Computed values

CsCuK2O2 in Pnnm by r2SCAN shifted to the HSE06 gap -> direct absorption onset at α = 1 μm⁻¹ 3.38 eV, theoretical onset energy in excess of the band gap Eg 0.34 eV, direct absorption onset at α = 10 μm⁻¹ 4.47 eV, α at 589 nm (direct transitions only) 0.00 per μm, maximum theoretical PV efficiency for a 0.5-micrometer-thick absorber (direct absorption only) 1.6 %
F6GaNaNi in P42nm by r2SCAN+U shifted to the HSE06 gap -> direct absorption onset at α = 1 μm⁻¹ 6.61 eV, theoretical onset energy in excess of the band gap Eg 0.15 eV, direct absorption onset at α = 10 μm⁻¹ 8.04 eV, α at 589 nm (direct transitions only) 0.00 per μm, maximum theoretical PV efficiency for a 0.5-micrometer-thick absorber (direct absorption only) 0.0 %
Br3CaCs in I4/mcm by r2SCAN+rVV10 shifted to the HSE06 gap -> direct absorption onset at α = 1 μm⁻¹ 6.04 eV, theoretical onset energy in excess of the band gap Eg 0.20 eV, direct absorption onset at α = 10 μm⁻¹ 6.29 eV, α at 589 nm (direct transitions only) 0.00 per μm, maximum theoretical PV efficiency for a 0.5-micrometer-thick absorber (direct absorption only) 0.0 %
KInCl3 in P-3 by r2SCAN+rVV10 shifted to the HSE06 gap -> direct absorption onset at α = 1 μm⁻¹ 4.05 eV, theoretical onset energy in excess of the band gap Eg 0.10 eV, direct absorption onset at α = 10 μm⁻¹ 4.35 eV, α at 589 nm (direct transitions only) 0.00 per μm, maximum theoretical PV efficiency for a 0.5-micrometer-thick absorber (direct absorption only) 0.0 %